Simulation summary

## AuAsTe (No. 15)
HSE results
cell volume V (24 atoms): 643.3 Å³
volume per atom: 26.81 Å³

## Ca3Ru6B5 (P-6m2)
r²SCAN results
cell volume V: 193.5 Å³
number of formula units Z: 1
volume per atom: 13.82 Å³

## Sb2Te2SeS (No. 2)
GGA-PBEsol results
cell volume V: 343.6 Å³
number of atoms in the cell: 12

## bcc argon (No. 229)
HSE06+D3 results
remark: doubtful: two programs disagree under rVV10
cell volume V: 85.65 Å³
number of atoms in the cell: 2

## RbBiO3 (No. 148)
r2SCAN+rVV10 results
cell volume V (hexagonal axes): 543.3 Å³
number of atoms in the cell: 30
volume per atom: 18.11 Å³

## chromium antimony trisulfide (CrSbS3) (No. 62)
GGA-PBE results
cell volume V: 414.4 Å³
number of atoms in the cell: 20

## Ba2N6BrCl (No. 6)
mBEEF results
cell volume V: 209.5 Å³
number of formula units Z: 1

## NaLi2Sb (P63mc)
MACE-MPA-0+D3(BJ) (machine-learned potential) results
cell volume V (8 atoms): 171.9 Å³
volume per atom: 21.49 Å³

## PbGe3O8 (No. 10)
GGA-PBEsol results
cell volume V (Z = 1): 126.3 Å³

## Ni8O9 (No. 12)
r2SCAN+U results
cell volume V (34 atoms): 322.3 Å³

## niobium-germanium (Nb3Ge) (No. 221)
SCAN results
cell volume V: 68.71 Å³
number of atoms in the cell: 4

## InGeI3 (No. 161)
r2SCAN+rVV10 results
cell volume V (hexagonal axes, 30 atoms): 1193 Å³